Simulation summary

crystal	space group	case	theory	energy of formation [eV per atom]
rhombohedral BaNb2O11As2	R-3m, no. 166	-	r2SCAN meta-GGA	-2.3
tetragonal AgAu2Ge	P4/mmm, no. 123	-	r2SCAN meta-GGA	0.1
CeRu4Sn6	I-42m	-	r2SCAN meta-GGA	-0.4
monoclinic AlFrP2S7	C2, no. 5	-	r2SCAN+rVV10	-0.8
hexagonal Sc5Ge3	P6_3/mcm, no. 193	-	vdW-DF3-opt2	-0.9
tetragonal PuThH5	P4/mmm, no. 123	-	r2SCAN meta-GGA	-0.6
Cu2ZnSn0.375Ge0.625S4	Pmn2_1, no. 31	randomly substituted solid solution	r2SCAN meta-GGA	-0.6
tetragonal Cd3La4Li	I4/mmm, no. 139	-	r2SCAN meta-GGA	-0.3